Calculated properties

orthorhombic SrRh2Ga2 (Fddd), single manganese impurity atom by DFT-r2SCAN (remark: it replaces Ga) -> E_sol at the solubility limit 1.00 eV, solute-induced volume change 1.3 Å³ per solute atom, impurity magnetic moment 3.9 μB
Mn3Sn2 (Pnma), dilute Si solute by DFT-r2SCAN (remark: it replaces Sn) -> E_sol at the solubility limit 0.90 eV, solute-induced volume change -12.2 Å³ per solute atom, impurity magnetic moment -0.2 μB
BaIr2Al9 (P6/mmm), dilute Pt solute by DFT-r2SCAN (remark: it replaces Ir) -> E_sol at the solubility limit 0.08 eV, solute-induced volume change 1.0 Å³ per solute atom
L12 CrPt3, single silicon impurity atom by DFT-r2SCAN (remark: it replaces Pt) -> E_sol at the solubility limit 1.04 eV, solute-induced volume change -2.2 Å³ per solute atom